First-principles data

Ag1 As1 Cd2 I2 in I-4m2, temperature: 600 by PET-MAD, anharmonic (SCPH), on a structure that the potential relaxed and DFT didn't -> vibrational free energy at 600 K by SCPH in a learned potential -263.3 meV per atom, vibrational entropy at 600 K by SCPH in a learned potential 403.8 J/(mol K), temperature from which it is stable by SCPH in a learned potential 0.0 K, anharmonicity σ, without zero-point motion, at 600 K by SCPH in a learned potential 0.47